First-principles data

Q: What does r2SCAN give for Zr<sub>8</sub>Sn<sub>4</sub>CN<sub>3</sub> [P-3m1, No. 164]?
A: The ratio of the second-greatest to the greatest of the three principal plasma energies is 1, the share of sunlight that a flat surface absorbs is 41 %, the transmittance of daylight through a film 200 nm thick is 0.00 %, the plasmonic quality −ε1/ε2 at 555 nm is 0.00, the reflectance at 555 nm is 51 % and the contrast of the reflectance between polarisations at 555 nm is 0 points.

Task: estimate the r2SCAN result for CuAl<sub>4</sub> [Cmmm, No. 65].
Answer: ratio of the second-greatest to the greatest of the three principal plasma energies 0.96, share of sunlight that a flat surface absorbs 18 %, transmittance of daylight through a film 10 nm thick 12 %, plasmonic quality −ε1/ε2 at 350 nm 1.90, reflectance at 350 nm 80 % and contrast of the reflectance between polarisations at 350 nm 2 points

Task: estimate the r2SCAN result for In<sub>9</sub>O<sub>8</sub> [Fm-3m, No. 225].
Answer: ratio of the second-greatest to the greatest of the three principal plasma energies 1, share of sunlight that a flat surface absorbs 70 %, transmittance of daylight through a film 10 nm thick 65 %, plasmonic quality −ε1/ε2 at 633 nm 0.00, reflectance at 633 nm 21 % and contrast of the reflectance between polarisations at 633 nm 0 points

Task: estimate the r2SCAN result for Ti<sub>2</sub>NbBi [P4/mmm, No. 123].
Answer: ratio of the second-greatest to the greatest of the three principal plasma energies 0.75, share of sunlight that a flat surface absorbs 43 %, transmittance of daylight through a film 10 nm thick 18 %, plasmonic quality −ε1/ε2 at 633 nm 0.00, reflectance at 633 nm 53 % and contrast of the reflectance between polarisations at 633 nm 7 points

Task: estimate the r2SCAN result for La<sub>4</sub>Ge<sub>3</sub> [I-43d, No. 220] (remark: only rough, in a semimetal).
Answer: ratio of the second-greatest to the greatest of the three principal plasma energies 1